PET-OMat-S (machine-learned potential) gives MgTiGeO5 (Amm2) a unit cell volume of 365.3 Å³ and a number of formula units Z of 4. DFT-HSE06 gives Ga3MgCa (#119) a unit cell volume of 210.1 Å³, a number of atoms in the cell of 10 and a volume per atom of 21.01 Å³. DFT-r2SCAN predicts that Ni21Sn2B6 (Fm-3m) has a unit cell volume of 1153 Å³ and a number of formula units Z of 4. r2SCANh gives CdLa3NaO6 (#167) a unit cell volume (hexagonal axes, Z = 6) of 932.6 Å³. SevenNet-l3i5 (machine-learned potential) predicts that NbVLi2O6 (#83) has a unit cell volume of 108.9 Å³ and a number of formula units Z of 1. DFT-r2SCAN predicts that Sn5Na (#113) has a unit cell volume (Z = 2) of 360.6 Å³. DFT-PBEsol gives ZnPbSSe (#160) a unit cell volume (hexagonal axes) of 969.4 Å³ and a number of atoms in the cell of 36. r2SCAN-L gives HgCl2 (Pnma) a unit cell volume of 338.6 Å³, a number of formula units Z of 4 and a volume per atom of 28.22 Å³. DFT-PBE predicts that CoNa3O4 (#121) has a unit cell volume of 241.0 Å³ and a number of formula units Z of 2. MACE-MPA-0 (machine-learned potential) gives Cu5Mg (#189) a unit cell volume (Z = 1) of 78.05 Å³ and a volume per atom of 13.01 Å³. DFT-r2SCAN gives Fe3VSc4O12 (#2) a unit cell volume (Z = 1) of 205.2 Å³. PET-OMat-S (machine-learned potential) gives CaAl2Si2-type Cd2BaAs2 a unit cell volume (5 atoms) of 142.3 Å³ and a volume per atom of 28.46 Å³. AM05 predicts that ZnMg4Se5 (#160) has a unit cell volume (hexagonal axes, 30 atoms) of 768.8 Å³. EAM (force field) gives β1-AlCu3 a unit cell volume (Z = 4) of 211.5 Å³ and a volume per atom of 13.22 Å³. DFT-PBEsol gives CuCsF5 (#71) a unit cell volume of 227.2 Å³ and a number of atoms in the cell of 14. DFT-PBEsol gives CdZn3Hg2Mg2S8 (#6) a unit cell volume of 355.3 Å³ and a number of atoms in the cell of 16.